Simulation summary

1. Y2AuIn8 [No. 123]: r²SCAN energy above hull 43 meV/atom, cohesive energy 3.23 eV/atom, states at Fermi level 0.38 per eV per atom, unenhanced Sommerfeld coefficient 9.8 mJ/(mol K²), density 7.96 g/cm³, formation energy with spin-orbit coupling -0.433 eV/atom
2. Hf2Ta2C3 [C2/m]: r²SCAN energy above hull 39 meV/atom, cohesive energy 8.24 eV/atom, states at Fermi level 0.28 per eV per atom, unenhanced Sommerfeld coefficient 4.69 mJ/(mol K²), density 13.48 g/cm³, formation energy with spin-orbit coupling -0.884 eV/atom
3. GeSi3O8 [P2/m]: GGA-PBEsol lowest optical phonon at the zone centre (negative if imaginary) 197.4 cm⁻¹, mean linear thermal expansion coefficient at 300 K 4.518 10⁻⁶/K, mean Grüneisen parameter at 300 K 1.220, heat capacity at constant pressure at 300 K 180.5 J/(mol K), entropy at 298.15 K 121.2 J/(mol K)
4. Sc6Co2Ge [No. 189], double counting: fixed, bands: pbesol, kelvin: 600: PBEsol+DMFT at 600 K with a fixed double counting magnetic ions' share of the states at the poorer edge of the gap by DMFT, taken as 0 if there is no gap or a wide band sets it 0.00 %, electronic heat capacity coefficient by DMFT 42.93 mJ/(mol K²)